Simulation summary

formula; symmetry; case; method; remark; result
NpLa2TlO8; P2/m; -; r²SCAN; -; "average QTAIM charge of Tl 1.57 e; average QTAIM charge of La 2.21 e; average QTAIM charge of Np 2.90 e; average QTAIM charge of O -1.11 e"
monoclinic hafnium oxide; -; complex formed by a carbon substitutional on oxygen and a calcium substitutional on hafnium (CO–CaHf); HSE06; -; "pairing energy for Fermi level in the middle of the gap (> 0 is attractive) 2.34 eV; pairing energy for Fermi level at the conduction band minimum (> 0 is attractive) -1.66 eV"
Cu3SbSe4; I-42m; -; r²SCAN; -; total magnetic moment per atom 0.0 μB/atom
Au2AgCa6; Immm; -; r²SCAN; -; density of states at the Fermi level with spin-orbit coupling 0.69 per eV per atom
In2BaP2; P63/mmc; -; r2SCAN+rVV10; -; K0 55 GPa
Cr3Ca5O12Cl; P63; -; r2SCAN+U; -; V/N 14 Å^3/atom
Ag3Bi3ZrSe8; R-3m; -; r2SCAN + SOC; -; "spin splitting ΔEVB 0.00 meV; valence-band spin-splitting coefficient α 0.00 eV Å; CB spin splitting 0.00 meV; linear spin-splitting coefficient of the conduction band 0.00 eV Å"
Mg6CdO7; Immm; -; PBEsol; without LO-TO splitting; highest optical phonon frequency at Γ 646 cm⁻¹
Sn2Mg4Sr; P42/mnm; -; Eliashberg theory (on r2SCAN's linear response, with PBEsol's spin-orbit correction); -; "λ⟨ω²⟩ (r2SCAN, with any SOC correction) 145 meV²; logarithmic average phonon frequency ω_log in r2SCAN, including any spin-orbit correction 12.4 meV"
Sn2AlBa3; Pnma; -; r²SCAN; -; calculated band-gap energy (incl. SOC) 0.00 eV
CdCs2GeS4; Fddd; -; r2SCAN+rVV10; -; "magnitude of the S quadrupole coupling constant 21.2 MHz; highest nuclear quadrupole resonance frequency of sulfur 11.5 MHz"
CaLaMnTiO6; Pc; -; r2SCAN+U shifted to the HSE06 gap; -; "refractive index (589 nm, 53° from c) 2.30; real part of the refractive index at 589 nm with the electric field 37° off the b axis 2.39; n (λ = 589 nm, E at 40° to a) 2.41"
KNi3AlSi3O12H2; P1; -; r2SCAN+U; -; net magnetization 0.28 T
Eu2SiTe2S2; P21/m; -; r2SCAN+rVV10; -; "Si–S nearest-neighbor distance 2.13 Å; Si–Te nearest-neighbor distance 2.49 Å; Eu–S nearest-neighbor distance 2.99 Å"
CuAgCa2F8; P-1; evaluated at temperature T = 300 K; r²SCAN; -; "cubic force at classical thermal amplitudes (% of harmonic) 21; % of heat-carrying phonon scattering from 4ph processes 11; coherence contribution to lattice thermal conductivity in percent 18"
RbSO2Br; Pmmn; -; r2SCAN+rVV10; -; "energy above the hull (EAH) 33 meV/atom; crystal binding energy relative to isolated atoms 3.70 eV/atom; crystallographic density Dx 3.25 g/cm^3"
BiSn3Se6; P21/m; (001) surface, ending in Se over Bi; r2SCAN+rVV10; -; outward relaxation of surface Se atoms relative to the slab center -0.24 Å
UCeBr2Cl4; Pm; -; r2SCAN+U; -; largest magnetic moment from the spin density integrated over an atomic sphere 2.77 μ_B
LiTaTe2; P63/mmc; -; r²SCAN; -; K0 56 GPa
CsSbH2Cl8; P-1; tungsten substitutional on antimony (WSb); r2SCAN+rVV10 with HSE06 band edges; further charges may be stable; "number of unpaired electrons in the +1 charge state 0.00; number of unpaired electrons in the 0 charge state 1"
MoCu6O8; Pm-3; -; HSE06; -; calculated Eg 2.4 eV
PuMnF6; Fm-3m; -; HSE06; -; calculated direct band gap 2.68 eV
Mo4La2O15; P21/c; +1% biaxial strain in (001), no Poisson relaxation; r²SCAN; -; "E_strain 1.151 meV/atom; average in-plane stress (tensile positive) 1.245 GPa"
CrNa2Sb2S6; C2/m; -; r²SCAN; -; "resistivity–mean free path product along the worst axis 275 ×10⁻¹⁶ Ω m²; current spin polarisation P -10 %"
rutile tin dioxide; P42/mnm; silicon interstitial defect (Si_{i}), optimal growth conditions for forming the defect; r2SCAN with HSE06 band edges; further charges may be stable; "defect formation energy of the +4 charge state for EF at the valence band edge -5.95 eV; defect formation energy of the +3 charge state for EF at the valence band edge -3.35 eV; defect formation energy of the +1 charge state for EF at the valence band edge 2.22 eV; defect formation energy of the 0 charge state for EF at the valence band edge 5.03 eV"
ScCuBaTe2Se; Cmcm; -; r2SCAN+rVV10 shifted to the HSE06 gap; -; "calculated excess of the optical onset over the energy gap 0.52 eV; photon energy at which the direct absorption coefficient reaches 10 μm⁻¹ 2.49 eV; linear absorption coefficient (direct transitions, 589 nm) 4.6 per μm; ideal solar cell efficiency for a 0.5 μm thick absorber with direct absorption only 17.6 %"
Ga6Se5S; P3m1; +2.4% uniaxial strain along [1-100], other dimensions held; r2SCAN+D3(BJ); without LO-TO splitting; highest optical phonon frequency at Γ 323 cm⁻¹
SnNb6Sb; Pm-3; -; r²SCAN; -; V/N 19 Å^3/atom
VHg2RbBr8; P-1; -; r2SCAN+rVV10; -; "V–Br nearest-neighbor distance 2.48 Å; Hg–Br nearest-neighbor distance 2.56 Å; Rb–Br nearest-neighbor distance 3.34 Å"
C8H7BrN4; Pca21; -; r2SCAN+rVV10; -; "average QTAIM charge of C 0.15 e; average QTAIM charge of H 0.09 e; average QTAIM charge of N -0.43 e; average QTAIM charge of Br -0.07 e"
Al4Co2Rh; R-3m; -; HSE06; -; heat of formation -0.5 eV/atom
Co2TaHf; Cmcm; -; r²SCAN; -; "Hf 5d PDOS at EF (states/eV/Hf atom) 0.56; Ta 5d PDOS at EF (states/eV/Ta atom) 0.92; Co 3d PDOS at EF (states/eV/Co atom) 0.24"